DFT results

SmAl2C2 (space group Pnma); DFT (r2SCAN); conventional cell volume (Z = 4): 260.4 Å³
Pb3Bi2S6 (space group Cmcm); LAK (remark: it relaxed far from the starting structure); conventional cell volume (44 atoms): 1235 Å³
Hf8NiPd (space group P4/mmm); DFT (PBEsol); conventional cell volume (Z = 1): 194.9 Å³; volume per atom: 19.49 Å³
Ga2SeTe2 (space group R-3m); PBE+D3(BJ); conventional cell volume (hexagonal axes, Z = 3): 363.4 Å³
Sc2ZnAl3 (space group R-3m); MACE-MPA-0 (machine-learned potential); conventional cell volume (hexagonal axes, Z = 3): 321.2 Å³
defect chalcopyrite manganese selenogallate; B3LYP; conventional cell volume (Z = 2): 377.7 Å³; volume per atom: 26.98 Å³
NaHgS (space group C2/m); hybrid DFT (HSE06); conventional cell volume (12 atoms): 338.7 Å³
PuOCl (space group P4/nmm); SevenNet-0 (machine-learned potential); conventional cell volume (Z = 2): 109.5 Å³; volume per atom: 18.26 Å³
Ge7Si (space group P3m1); DFT (PBEsol); conventional cell volume (8 atoms): 180.3 Å³; volume per atom: 22.54 Å³
AlSnS2 (space group I4/mcm); DFT (r2SCAN); conventional cell volume (Z = 4): 381.0 Å³
Na3NbO4 (space group Pmn21); r2SCAN+U+rVV10; conventional cell volume: 245.6 Å³; number of atoms in the cell: 16; volume per atom: 15.35 Å³
xenon (space group Fm-3m); r2SCAN+D3(BJ); conventional cell volume (4 atoms): 244.9 Å³; volume per atom: 61.23 Å³
MgRuGe2O6 (space group C2/m); DFT (r2SCAN); conventional cell volume (20 atoms): 218.9 Å³
hexagonal La2O3 (space group P-3m1); DFT (PBE); conventional cell volume (5 atoms): 83.01 Å³
CaMg3CuSe5 (space group Imm2); DFT (PBEsol); conventional cell volume (Z = 2): 410.5 Å³
CeMo2O7 (space group P21/m); r2SCAN+U; conventional cell volume (20 atoms): 257.8 Å³